Simulation summary

PbGeF8 (C2/m) | PBE+D3 | unit-cell volume (20 atoms): 276.6 Å³
SiC (P6_3/mmc) | LDA | unit-cell volume (4 atoms): 56.46 Å³
Zr3FeCu (C2/m) | PET-OMat-S (machine-learned potential) (remark: doubtful) | unit-cell volume (20 atoms): 374.3 Å³
La2Co3Ni7 (Pmma) | r²SCAN | unit-cell volume (Z = 2): 343.4 Å³
Mn2IrIn (F-43m) | HSE06 (remark: not the ground state) | unit-cell volume: 261.4 Å³ | number of formula units Z: 4
ScInAl2O6 (P-3m1) | PBEsol | unit-cell volume (10 atoms): 106.4 Å³
SiB4O8 (Pba2) | r²SCAN | unit-cell volume: 234.3 Å³ | number of atoms in the cell: 26 | volume per atom: 9.010 Å³
cubic AlP | HSE06 | unit-cell volume: 164.5 Å³ | number of formula units Z: 4
Cu2AgIn4 (R-3m) | PBEsol | unit-cell volume (hexagonal axes, 21 atoms): 425.7 Å³
Cu10InSn (C2/m) | PBEsol | unit-cell volume (Z = 2): 309.9 Å³ | volume per atom: 12.91 Å³
WMo3 (P2/m) | PBE | unit-cell volume: 63.83 Å³ | number of formula units Z: 1 | volume per atom: 15.96 Å³
PtCu2Al4 (C2/m) | EAM (force field) (remark: doubtful: it relaxed to a cell whose proportions differ from the given one's by over 8%) | unit-cell volume (14 atoms): 205.8 Å³
Al4GeHfO10 (Amm2) | r²SCAN | unit-cell volume (32 atoms): 334.2 Å³
CaTi2N3 (P-3m1) | r²SCAN | unit-cell volume (Z = 1): 64.50 Å³ | volume per atom: 10.75 Å³
Sc2Ti3Si4 (P4_12_12) | r²SCAN | unit-cell volume: 591.1 Å³ | number of atoms in the cell: 36
RuOI2 (Immm) | r2SCAN+rVV10 | unit-cell volume: 195.5 Å³ | number of formula units Z: 2